Simulation summary

formula	space group	theory	result
orthorhombic Li2ZnGeS4	#31	HSE06	unit-cell volume (Z = 2) 320.5 Å³
PbSi5C6	Pmm2	PET-OMAD-S (machine-learned potential)	unit-cell volume (Z = 1) 136.7 Å³
C13H13N3O4	Pc	r2SCAN+rVV10	unit-cell volume (66 atoms) 594.0 Å³; volume per atom 9.000 Å³
tetragonal MgLaAgSi2	#119	r2SCAN-L	unit-cell volume 203.7 Å³; number of formula units Z 2; volume per atom 20.37 Å³